Computed values

1. hexagonal GeNTi2 (space group P63/mmc): r²SCAN principal component of the electric field gradient at the titanium site 0.39 ×10²¹ V/m², EFG asymmetry parameter η at the Ti site 0.00, Ti quadrupolar coupling magnitude 2.36 MHz, frequency of the uppermost Ti NQR line 0.505 MHz, principal component of the electric field gradient at the germanium site -19.4 ×10²¹ V/m², EFG asymmetry parameter η at the Ge site 0.00
2. GaTeI (space group P21/c): r2SCAN+rVV10 principal component of the electric field gradient at the gallium site 1.39 ×10²¹ V/m², EFG asymmetry parameter η at the Ga site 0.48, Ga quadrupolar coupling magnitude 5.76 MHz, frequency of the uppermost Ga NQR line 2.99 MHz, principal component of the electric field gradient at the tellurium site -22.0 ×10²¹ V/m², EFG asymmetry parameter η at the Te site 0.34